With r2SCAN, we obtain for AlCu2Mg3 (space group Fd-3m) a Fermi-level density of states of 0.24 per eV per atom.
With r2SCAN, we obtain for Cr2Ag2PS6 (space group C2/m) a logarithmic volume derivative of the magnetic moment of 0.13 and a K of 18.8 GPa.
Calculations on MgScZn (space group P4/nmm) with r2SCAN yield a density of states within about 0.2 eV of the Fermi energy of 0.713 states/eV per atom.
Calculations on Cr2Se3 (space group P-31c) (at 600 K) with r2SCAN (remark: metallic, and in good metals electrons carry most of the heat; the lattice part leaves out scattering by electrons, so may be too high) yield an a-axis lattice thermal conductivity of 3.8 W/(m·K), a b-axis lattice thermal conductivity of 3.8 W/(m·K) and a phonon thermal conductivity parallel to c of 2.3 W/(m·K).